Calculated properties

Calculations on Mg2SeS (R-3m) with r2SCAN meta-GGA yield a total magnetic moment of 0.00 μB/formula unit.
Calculations on Tl6MnO4 (P6_3mc, No. 186) with r2SCAN meta-GGA (remark: another spin order may be lower) yield a total magnetic moment of 5.00 μB/formula unit.
With r2SCAN meta-GGA, we obtain for Ba2CaPaO6 (P2_1/c, No. 14) a total magnetic moment of 1.0 μB/formula unit.
With r2SCAN meta-GGA, we obtain for FeZnAl2 (P4/mmm, No. 123) a total magnetic moment of 0.00 μB/formula unit.
With HSE06 hybrid DFT, we obtain for BaSrLaAlO5 (Pbcm, No. 57) a total magnetic moment of 0.00 μB/formula unit.
Calculations on BaYCuFeO5 (P4/nmm, No. 129) with r2SCAN meta-GGA yield a total magnetic moment of 0.00 μB/formula unit.
With r2SCAN meta-GGA, we obtain for Hf3TaN2 (P21/m) a total magnetic moment of 0.00 μB/formula unit.
Calculations on InTiTaO6 (P4_2nm, No. 102) with r2SCAN meta-GGA yield a total magnetic moment of 0.00 μB/formula unit.
Calculations on Hf6Ru2Pd5Al16 (I4/mmm) with r2SCAN meta-GGA yield a total magnetic moment of 0.00 μB/formula unit.
Calculations on TbAl2 (P6/mmm) with r2SCAN meta-GGA (remark: 4f moments left out) yield a total magnetic moment of 0.00 μB/formula unit.
With r2SCAN meta-GGA, we obtain for Rb2SF6 (Pc, No. 7) a total magnetic moment of 0.00 μB/formula unit.
With r2SCAN meta-GGA, we obtain for YRu4Sn6 (I-42m, No. 121) a total magnetic moment of 0.00 μB/formula unit.
Calculations on Si2SeS3 (P2221) with r2SCANh yield a total magnetic moment of 0.00 μB/formula unit.
With HSE06 hybrid DFT, we obtain for Co2FeSi (Fm-3m) a total magnetic moment of 6.0 μB/formula unit.
With r2SCAN+rVV10, we obtain for Na3VO4 (R3m, No. 160) a total magnetic moment of 0.00 μB/formula unit.
Calculations on Ca2MnGe2O8 (P4bm) with r2SCAN meta-GGA yield a total magnetic moment of 0.00 μB/formula unit.
Calculations on Ti2Cl3IBr2 (Pm) with optB88-vdW yield a total magnetic moment of 0.00 μB/formula unit.
With HSE06 hybrid DFT, we obtain for CoAg2Cu2 (I4/mmm, No. 139) (remark: another spin order may be lower) a total magnetic moment of 1.76 μB/formula unit.
With DFT (PBE), we obtain for MnPdCoPt5 (Pmm2, No. 25) (remark: another spin order may be lower) a total magnetic moment of 6.66 μB/formula unit.
With PBE+U, we obtain for SrCo2Nb2O9 (Cmc21) a total magnetic moment of 0.00 μB/formula unit.
Calculations on Pb2LuNbO6 (R3, No. 146) with r2SCAN meta-GGA yield a total magnetic moment of 0.00 μB/formula unit.
Calculations on MgZn3Se4 (P-43m) with r2SCANh yield a total magnetic moment of 0.00 μB/formula unit.
Calculations on SrMg5Sb2As2 (P-3m1, No. 164) with r2SCAN meta-GGA yield a total magnetic moment of 0.00 μB/formula unit.
Calculations on CuCl2 (P21/c) with MN15 (remark: other calculations of this phase find no net moment) yield a total magnetic moment of 1.00 μB/formula unit.